r2SCAN with HSE06 band edges predicts that the O<sub>i</sub> defect in trigonal ordered Ge<sub>0.75</sub>Si<sub>0.25</sub>O<sub>2</sub> in P3<sub>2</sub>21 (growth conditions giving the lowest defect formation energy) has a formation energy with Fermi level at valence band top (charge +2) of 0.00 eV, a formation energy with Fermi level at valence band top (charge +1) of 1.48 eV, a formation energy with Fermi level at valence band top (charge 0) of 3.14 eV, a formation energy with Fermi level at valence band top (charge -1) of 6.49 eV and a formation energy with Fermi level at valence band top (charge -2) of 10.80 eV. HSE06 gives tetragonal Ag1 Ge1 Te3 Tl1 in P4/mcc a computed least direct gap of 0.90 eV. r2SCANh gives Al2AsP in P-4m2 a magnetic moment of 0.00 μB/atom. r2SCAN+U predicts that AgV4O10 in P1 has a shear modulus of 19.6 GPa, a Young's modulus of 53.8 GPa, a Poisson ratio of 0.37, a density of 4.18 g/cm³, a hydrostatic bulk modulus of 39.2 GPa and a universal anisotropy index of 18. r²SCAN gives the trigonal Al12 Ca1 O27 Si4(10-10) surface in P-3 (O-terminated, with AlO, O and O beneath) a filled surface states above valence top of 1.03 eV, an empty surface states below conduction bottom of 1.26 eV and a tensile surface stress averaged over directions of 1.8 N/m. r²SCAN predicts that monoclinic Ba2 O28 S8 Si1 in P2<sub>1</sub>/c has an electron density of states mass of 0.78 m_e, an effective density of conduction states at 300 K of 1.7e+19 per cm³, a distance to the next conduction band of 0.28 eV, a hole mass of 20 m_e, a hole density of states mass of 14 m_e and an effective density of valence states at 300 K of 1.3e+21 per cm³. r2SCAN+rVV10 with HSE06 band edges predicts that the Al<sub>Ge</sub> defect in orthorhombic As2 Ge1 K2 in Ibam (growth conditions giving the lowest defect formation energy) (remark: further charges may be stable) has a formation energy with Fermi level in mid gap of 0.15 eV. r²SCAN gives orthorhombic B6 Sc1 Y2 in Pbam a states at the Fermi level per eV per atom of its element (Y 4d) of 0.68, a states at the Fermi level per eV per atom of its element (Sc 3d) of 0.69 and a states at the Fermi level per eV per atom of its element (B 2p) of 0.16. r2SCAN+rVV10 gives GaGeSb in P-3m1 (at 300 K) (remark: metallic, and in good metals electrons carry most of the heat; the lattice part leaves out scattering by electrons, so may be too high) a lattice thermal conductivity of 24 W/(m K), an isotopically pure lattice thermal conductivity of 25 W/(m K), a lattice thermal conductivity in 100 nm grains of 9.4 W/(m K), a lattice thermal diffusivity of 17 mm²/s, an isochoric heat capacity of 1.47 MJ/(m³ K) and a heat capacity weighted anharmonic linewidth percent of frequency of 0.60. r²SCAN predicts that tetragonal Co1 Er2 Ge4 Ru3 in P-4m2 has a volume of 16.9 Å³/atom. mTASK predicts that triclinic I2 Li1 in P-1 has a computed smallest direct gap of 2.443 eV. r²SCAN gives trigonal C1 Hf4 N1 Sn2 in P-3m1 a computed band gap of 0.00 eV. r²SCAN gives Y2Ag5Zn5 in Pmmm a bulk modulus of 95 GPa. r2SCAN+rVV10 with HSE06 band edges predicts that InP (100) on a BaCu<sub>2</sub>O<sub>2</sub> (001) substrate has a valence offset (film less substrate) of 0.98 eV and a conduction offset (film less substrate) of -0.23 eV. r²SCAN predicts that orthorhombic Cu1 Mn3 Ti4 in Pmmm has a wavelength (dip in reflectance) of 460 nm and a reflectance (dip in reflectance) of 41 %. RPA@r2SCAN gives rhombohedral Ga1 N2 Y1 in R-3m a formation energy of -0.94 eV/atom.